| Compound | Space group | Method | Result |
|---|---|---|---|
| Nb14VGa | P4/mmm, tetragonal | r2SCAN | stiffness coefficient c11 233 GPa; stiffness coefficient c12 136 GPa; stiffness coefficient c13 128 GPa; stiffness coefficient c33 241 GPa; stiffness coefficient c44 20.3 GPa; stiffness coefficient c66 29.6 GPa |
| Sr2AgGe2 | C2/m, monoclinic | r2SCAN | stiffness coefficient c46 -5.2 GPa |
| Y2NiPt3Si4 | P-4m2, tetragonal | r2SCAN | stiffness coefficient c11 239 GPa; stiffness coefficient c12 93.9 GPa; stiffness coefficient c13 142 GPa; stiffness coefficient c33 235 GPa; stiffness coefficient c44 72.0 GPa; stiffness coefficient c66 35.5 GPa |
| Sr3NiRhO6 | R-3c, rhombohedral | r²SCAN+U | stiffness coefficient c11 203 GPa; stiffness coefficient c12 84.5 GPa; stiffness coefficient c13 64.2 GPa; stiffness coefficient c33 250 GPa; stiffness coefficient c44 46.2 GPa; stiffness coefficient c14 0.3 GPa |
| ZrTi2Pd4P4 | Pm, monoclinic | r2SCAN | stiffness coefficient c11 201 GPa; stiffness coefficient c12 115 GPa; stiffness coefficient c13 109 GPa; stiffness coefficient c22 223 GPa; stiffness coefficient c23 124 GPa; stiffness coefficient c33 288 GPa |
| Sc4GePTe2 | P2/m, monoclinic | r2SCAN | stiffness coefficient c44 60.5 GPa; stiffness coefficient c55 60.0 GPa; stiffness coefficient c66 53.2 GPa; stiffness coefficient c15 -14.9 GPa; stiffness coefficient c25 15.0 GPa; stiffness coefficient c35 0.1 GPa |
| C12H14N2O10U | P-1, triclinic | r²SCAN+rVV10 | stiffness coefficient c45 0.0 GPa; stiffness coefficient c46 2.0 GPa; stiffness coefficient c56 -2.6 GPa |
| Zr2Mn4Al3C3 | C2/c | r2SCAN | stiffness coefficient c44 116 GPa; stiffness coefficient c55 118 GPa; stiffness coefficient c66 123 GPa; stiffness coefficient c15 1.4 GPa; stiffness coefficient c25 -2.3 GPa; stiffness coefficient c35 -1.8 GPa |
| LaPdZn | Pnma, orthorhombic | r2SCAN | stiffness coefficient c44 23.9 GPa; stiffness coefficient c55 20.2 GPa; stiffness coefficient c66 6.5 GPa |
| CaBi2InO6 | R3, rhombohedral | r2SCAN | stiffness coefficient c15 1.6 GPa |
| Sr2CaSnSe4 | P2/m, monoclinic | r²SCAN+rVV10 | stiffness coefficient c44 41.5 GPa; stiffness coefficient c55 41.6 GPa; stiffness coefficient c66 30.7 GPa; stiffness coefficient c15 -14.3 GPa; stiffness coefficient c25 14.0 GPa; stiffness coefficient c35 0.5 GPa |
| ScHf4Ti | C2, monoclinic | r2SCAN | stiffness coefficient c44 59.0 GPa; stiffness coefficient c55 59.7 GPa; stiffness coefficient c66 57.5 GPa; stiffness coefficient c15 -0.3 GPa; stiffness coefficient c25 -1.0 GPa; stiffness coefficient c35 -0.6 GPa |
| In3TeSe3 | R-3, rhombohedral | r²SCAN+rVV10 | stiffness coefficient c15 2.2 GPa |
| Fe3Rh2Pd3 | Pmmm, orthorhombic | r2SCAN | stiffness coefficient c11 248 GPa; stiffness coefficient c12 129 GPa; stiffness coefficient c13 186 GPa; stiffness coefficient c22 260 GPa; stiffness coefficient c23 177 GPa; stiffness coefficient c33 236 GPa |
| C10H22Cl2CuN2 | C2, monoclinic | r²SCAN+rVV10 | stiffness coefficient c11 22.0 GPa; stiffness coefficient c12 8.6 GPa; stiffness coefficient c13 13.8 GPa; stiffness coefficient c22 42.7 GPa; stiffness coefficient c23 3.4 GPa; stiffness coefficient c33 29.3 GPa |
| SrMgRu2O8 | P-3m1, trigonal | r2SCAN | stiffness coefficient c11 95.8 GPa; stiffness coefficient c12 56.4 GPa; stiffness coefficient c13 37.6 GPa; stiffness coefficient c33 86.9 GPa; stiffness coefficient c44 14.6 GPa; stiffness coefficient c14 5.5 GPa |
| K2Be(SO4)2·2H2O | P2_1/c, monoclinic | r2SCAN | stiffness coefficient c11 48.2 GPa; stiffness coefficient c12 24.0 GPa; stiffness coefficient c13 12.3 GPa; stiffness coefficient c22 57.8 GPa; stiffness coefficient c23 13.7 GPa; stiffness coefficient c33 65.0 GPa |
| Y2InSn | Amm2, orthorhombic | r2SCAN | stiffness coefficient c44 32.3 GPa; stiffness coefficient c55 26.0 GPa; stiffness coefficient c66 69.9 GPa |
| Pd3Cu4Ag | I4/mmm, tetragonal | r2SCAN | stiffness coefficient c11 267 GPa; stiffness coefficient c12 67.3 GPa; stiffness coefficient c13 150 GPa; stiffness coefficient c33 182 GPa; stiffness coefficient c44 99.3 GPa; stiffness coefficient c66 16.9 GPa |
| SrInGe | P63/mmc | r2SCAN | stiffness coefficient c11 91.3 GPa; stiffness coefficient c12 32.0 GPa; stiffness coefficient c13 29.0 GPa; stiffness coefficient c33 43.6 GPa; stiffness coefficient c44 35.9 GPa |
| C16H28Cu4I4N4O2S2 | P-1 | r²SCAN+rVV10 | stiffness coefficient c44 5.5 GPa; stiffness coefficient c55 9.8 GPa; stiffness coefficient c66 5.4 GPa; stiffness coefficient c14 -1.0 GPa; stiffness coefficient c15 2.3 GPa; stiffness coefficient c16 0.3 GPa |
| CaLa2Ag3 | P4/mmm | r2SCAN | stiffness coefficient c11 61.4 GPa; stiffness coefficient c12 37.1 GPa; stiffness coefficient c13 39.2 GPa; stiffness coefficient c33 69.9 GPa; stiffness coefficient c44 21.8 GPa; stiffness coefficient c66 24.4 GPa |
| InCrF3 | P-1 | r²SCAN+U+rVV10 | stiffness coefficient c44 28.0 GPa; stiffness coefficient c55 14.1 GPa; stiffness coefficient c66 9.2 GPa; stiffness coefficient c14 -0.8 GPa; stiffness coefficient c15 8.6 GPa; stiffness coefficient c16 1.5 GPa |
| AgAl5Te8 | C2, monoclinic | r²SCAN+rVV10 | stiffness coefficient c46 0.0 GPa |
| Ca3Au4 | R-3, rhombohedral | r2SCAN | stiffness coefficient c15 -1.8 GPa |
| ZnNi2TeO6 | Pnnm, orthorhombic | r²SCAN+U | stiffness coefficient c44 66.2 GPa; stiffness coefficient c55 79.1 GPa; stiffness coefficient c66 79.0 GPa |
| Zr4Co2In5 | P2/m, monoclinic | r2SCAN | stiffness coefficient c11 169 GPa; stiffness coefficient c12 58.4 GPa; stiffness coefficient c13 59.7 GPa; stiffness coefficient c22 169 GPa; stiffness coefficient c23 69.4 GPa; stiffness coefficient c33 186 GPa |
| Eu2Cu(SO4)2(TeO3)2 | P-1, triclinic | r2SCAN | stiffness coefficient c24 0.2 GPa; stiffness coefficient c25 -5.4 GPa; stiffness coefficient c26 -0.6 GPa; stiffness coefficient c34 0.5 GPa; stiffness coefficient c35 -6.9 GPa; stiffness coefficient c36 13.7 GPa |
| SrLaCuSe2S | Cmcm, orthorhombic | r²SCAN+rVV10 | stiffness coefficient c11 111 GPa; stiffness coefficient c12 36.7 GPa; stiffness coefficient c13 27.2 GPa; stiffness coefficient c22 74.9 GPa; stiffness coefficient c23 38.4 GPa; stiffness coefficient c33 100 GPa |
| Ti17O24N6 | C2, monoclinic | r²SCAN+U | stiffness coefficient c11 329 GPa; stiffness coefficient c12 148 GPa; stiffness coefficient c13 124 GPa; stiffness coefficient c22 281 GPa; stiffness coefficient c23 95.3 GPa; stiffness coefficient c33 281 GPa |
| Ru2SnSi | P4/mmm | r2SCAN | stiffness coefficient c11 416 GPa; stiffness coefficient c12 98.1 GPa; stiffness coefficient c13 164 GPa; stiffness coefficient c33 308 GPa; stiffness coefficient c44 50.4 GPa; stiffness coefficient c66 38.4 GPa |
| Y4SbPSe2 | P2/m | r²SCAN+rVV10 | stiffness coefficient c44 68.0 GPa; stiffness coefficient c55 64.9 GPa; stiffness coefficient c66 52.5 GPa; stiffness coefficient c15 -22.7 GPa; stiffness coefficient c25 22.0 GPa; stiffness coefficient c35 0.8 GPa |